First-principles data

r2SCAN+rVV10 gives AuGdKSe3 (space group Cmcm, no. 63) a magnitude of the Gd quadrupole coupling constant of 175 MHz and a Gd NQR frequency ν_NQR (highest line) of 90.2 MHz. HSE06 gives CoFr3F6 (space group P-1, no. 2) a largest magnitude of the magnetisation integrated over one Co-centred atomic sphere of 3.21 μB and a largest magnitude of the magnetisation integrated over one F-centred atomic sphere of 0.12 μB.